Computed values

- GaS (R-3m): PET-OMat-S+D3(BJ) (machine-learned potential) cell volume (hexagonal axes) 257.9 Å³, number of atoms in the cell 12